Task: estimate the r2SCAN+rVV10 result for Al2(SO4)(OH)3Cl·6H2O in C2/c.
Answer: stiffness matrix element C11 91.6 GPa, stiffness matrix element C12 28.2 GPa, stiffness matrix element C13 29.3 GPa, stiffness matrix element C22 70.2 GPa, stiffness matrix element C23 38.9 GPa and stiffness matrix element C33 80.4 GPa